With HSE06, we obtain for SrGa2Al in Pnma a calculated VBM–CBM gap of 0.00 eV.
Calculations on AgCs₃F₉Pd₂ in P-3m1, No. 164 with HSE06 yield a calculated VBM–CBM gap of 0.00 eV.
With r2SCAN0, we obtain for diamond cubic Si in Fd-3m (on the r2SCAN structure) a calculated VBM–CBM gap of 1.86 eV. Measurements on Si (Fd-3m) find a band gap of 1.1 eV (crystalline).
With HSE06, we obtain for EuSnTl₂ in Cmcm, No. 63 a calculated VBM–CBM gap of 0.00 eV.
Calculations on titanite-type CaO₅Si₂ in C2/c, No. 15 with HSE06 yield a calculated VBM–CBM gap of 6.96 eV.
Calculations on C₆H₆N₂O₅ in P2₁/c, No. 14 (2 GPa) with vdW-DF-cx yield a calculated VBM–CBM gap of 2.28 eV.
Calculations on BiCMgSc₂ in P4/mmm, No. 123 with r2SCAN yield a calculated VBM–CBM gap of 0.00 eV.
Calculations on Bi₆Se₁₀Sn in R-3m, No. 166 with HSE06 yield a calculated VBM–CBM gap of 0.74 eV.